DFT results

tetragonal Ca2AsVO6 (space group I4/m) / LDA (remark: another spin order may be lower) / total magnetic moment 1.93 μB per formula unit
Cr2P2O7 (space group P21/c) / PBEsol (remark: another spin order may be lower) / total magnetic moment 8.00 μB per formula unit
rhombohedral FeAuF6 (space group R-3) / PBEsol+SOC / total magnetic moment 3.07 μB per formula unit
monoclinic B2O3NH3 (space group P21) / HSE06+D3 / total magnetic moment 0.00 μB per formula unit
monoclinic Mg7H10F4 (space group C2/m) / HSE06 / total magnetic moment 0.00 μB per formula unit
SmCo2In (space group Pmma) / r2SCAN (remark: 4f moments left out; the magnetic order is undecided) / total magnetic moment 0.00 μB per formula unit
tetragonal ZnIn2Se4 (space group I-4) / r²SCAN+rVV10 / total magnetic moment 0.00 μB per formula unit
trigonal Ru2RhCo3 (space group P3m1) / PBEsol (remark: another spin order may be lower) / total magnetic moment 4.53 μB per formula unit
orthorhombic RhCuAg4 (space group Pmmm) / PBEsol / total magnetic moment 0.44 μB per formula unit
NaSn8Ge22MoTe32 (space group Cm) / r²SCAN+rVV10 / total magnetic moment 3.03 μB per formula unit
trigonal KP2N3F2 (space group P321) / r2SCAN / total magnetic moment 0.00 μB per formula unit
tetragonal AgHF2 (space group P4/mbm) / r2SCAN / total magnetic moment 0.00 μB per formula unit
rhombohedral AgTaO3 (space group R-3c) / r²SCAN+U / total magnetic moment 0.00 μB per formula unit
Tl3Ag2BiTe4 (space group C2/m) / r²SCAN+rVV10 / total magnetic moment 0.00 μB per formula unit
trigonal CoNi7Cu4 (space group P-3m1) / r2SCAN / total magnetic moment 6.14 μB per formula unit
orthorhombic BaLa3In4 (space group Pmma) / r2SCAN / total magnetic moment 0.00 μB per formula unit